Computed values

orthorhombic HfRhPt (Imm2, no. 44) (using the TaRhPt cell parameters) was studied in PBEsol+DMFT, where its γ equals 4.662 mJ/(mol K²).
Within r2SCAN, trigonal LaMg$_2$P$_2$ (P$\bar{3}$m1, no. 164) is found to have an E_above_hull of 0.0 meV per atom, an energy of cohesion of 3.98 eV/atom, a density of states at the Fermi level of 0.33 per eV per atom, a Sommerfeld parameter γ from the bare DOS at E$_F$ of 3.90 mJ/(mol K²) and a density ρ of 3.71 g cm⁻³.
cubic LaCu$_3$Rh$_4$O$_{12}$ (Im$\bar{3}$, no. 204) was studied in r2SCAN, where its S$_{vib}$ at 50 K equals 18 J/(mol K), its S$_{vib}$ at 100 K equals 82 J/(mol K), its S$_{vib}$ at 200 K equals 234 J/(mol K), its S$_{vib}$ at 298 K equals 370 J/(mol K), its S$_{vib}$ at 600 K equals 668 J/(mol K) and its S$_{vib}$ at 1000 K equals 910 J/(mol K).
cubic Ti$_6$RhZn (Pm$\bar{3}$, no. 200) was studied in r2SCAN, where its E_above_hull equals 42 meV per atom, its energy of cohesion equals 4.65 eV/atom, its density of states at the Fermi level equals 0.82 per eV per atom, its Sommerfeld parameter γ from the bare DOS at E$_F$ equals 15.36 mJ/(mol K²) and its density ρ equals 5.93 g cm⁻³.
silicon phosphorus oxide glass (P/(Si+P) = 0.14) was studied in r²SCAN+rVV10 (remark: a learned potential made the glass; the cells have voids), where its S$_{vib}$(300 K) equals 1.68 k_B per atom and its zero-point vibrational energy (ZPVE) equals 105 meV per atom.
Within r2SCAN, tetragonal ZrTaAg (P4/nmm, no. 129) is found to have an E_above_hull of 39 meV per atom, an energy of cohesion of 5.55 eV/atom, a density of states at the Fermi level of 0.86 per eV per atom, a Sommerfeld parameter γ from the bare DOS at E$_F$ of 6.06 mJ/(mol K²), a density ρ of 10.96 g cm⁻³ and a formation energy per atom including spin-orbit coupling of -0.046 eV/atom.
Within r2SCAN, cubic Cs$_3$P$_6$N$_{11}$ (P4$_1$32, no. 213) is found to have a molar heat capacity at constant volume at 50 K of 66 J/(mol K), a molar heat capacity at constant volume at 100 K of 122 J/(mol K), a molar heat capacity at constant volume at 200 K of 222 J/(mol K), a molar heat capacity at constant volume at 298 K of 298 J/(mol K), a molar heat capacity at constant volume at 600 K of 418 J/(mol K) and a molar heat capacity at constant volume at 1000 K of 466 J/(mol K).
amorphous Sn63In37 oxide was studied in r²SCAN+rVV10 (remark: a learned potential made the glass), where its S$_{vib}$(300 K) equals 2.47 k_B per atom and its zero-point vibrational energy (ZPVE) equals 66.1 meV per atom.
SiNaPBO$_x$ glass (Si:Na:P:B = 52:20:16:12) was studied in r²SCAN+rVV10 (remark: a learned potential made the glass), where its S$_{vib}$(300 K) equals 1.88 k_B per atom and its zero-point vibrational energy (ZPVE) equals 101 meV per atom.
margarosanite (Ca$_2$PbSi$_3$O$_9$) was studied in r2SCAN, where its S$_{vib}$ at 50 K equals 22 J/(mol K), its S$_{vib}$ at 100 K equals 74 J/(mol K), its S$_{vib}$ at 200 K equals 182 J/(mol K), its S$_{vib}$ at 298 K equals 273 J/(mol K), its S$_{vib}$ at 600 K equals 482 J/(mol K) and its S$_{vib}$ at 1000 K equals 658 J/(mol K).
monoclinic SrSnSi (C2/m, no. 12) was studied in r2SCAN, where its E_above_hull equals 68 meV per atom, its energy of cohesion equals 3.70 eV/atom, its density of states at the Fermi level equals 0.11 per eV per atom, its Sommerfeld parameter γ from the bare DOS at E$_F$ equals 0.78 mJ/(mol K²), its density ρ equals 4.57 g cm⁻³ and its formation energy per atom including spin-orbit coupling equals -0.462 eV/atom.
Within r2SCAN, La2Ir4AlSi3 (P-4m2) is found to have an E_above_hull of 16 meV per atom, an energy of cohesion of 6.48 eV/atom, a density of states at the Fermi level of 0.62 per eV per atom, a Sommerfeld parameter γ from the bare DOS at E$_F$ of 14.5 mJ/(mol K²), a density ρ of 10.79 g cm⁻³ and a formation energy per atom including spin-orbit coupling of -1.081 eV/atom.
rhombohedral Al$_8$C$_3$N$_4$ (R$\bar{3}$m, no. 166) was studied in r2SCAN, where its S$_{vib}$ at 50 K equals 3 J/(mol K), its S$_{vib}$ at 100 K equals 20 J/(mol K), its S$_{vib}$ at 200 K equals 92 J/(mol K), its S$_{vib}$ at 298 K equals 172 J/(mol K), its S$_{vib}$ at 600 K equals 375 J/(mol K) and its S$_{vib}$ at 1000 K equals 550 J/(mol K).
Within r2SCAN, monoclinic V$_4$CN (C2/m, no. 12) is found to have an E_above_hull of 28 meV per atom, an energy of cohesion of 5.99 eV/atom, a density of states at the Fermi level of 0.57 per eV per atom, a Sommerfeld parameter γ from the bare DOS at E$_F$ of 8.10 mJ/(mol K²) and a density ρ of 6.01 g cm⁻³.
Within r²SCAN+DMFT at 600 K with a fixed double counting, V5C2 (C2/c) is found to have a magnetic-ion contribution to the states at the poorer edge of the DMFT gap (0 if there is no gap or a wide band sets it) of 0.00 % and an electronic heat capacity coefficient by DMFT of 7.42 mJ/(mol K²).
tetragonal V$_2$Pd (P4/nmm, no. 129) was studied in PBEsol+DMFT, where its γ equals 8.148 mJ/(mol K²).